Zr<sub>6</sub>Pt<sub>16</sub>Si<sub>7</sub> in Fm-3m by DFT-r2SCAN => conventional cell volume 1828 Å³, number of atoms in the cell 116
tetragonal HfO<sub>2</sub> by WC => conventional cell volume (6 atoms) 65.42 Å³
Zr2Nb4Fe7 in R-3m by DFT-r2SCAN => volume of the conventional unit cell (hexagonal axes) 589.7 Å³, number of formula units Z 3
Ca<sub>2</sub>MgGa<sub>2</sub> in P4/mbm by DFT-r2SCAN => unit cell volume 253.5 Å³, number of atoms in the cell 10